| crystal | space group | theory | calculated smallest direct band-gap energy Eg,dir [eV] | calculated Eg (with SOC) [eV] |
|---|---|---|---|---|
| Mg2 Na1 Rb1 Sb2 | P4mm, tetragonal | r2SCAN+rVV10 | 1.44 | 1.22 |
| Sr2ZnO3 | C2/c | HSE06 | 4.17 | 4.17 |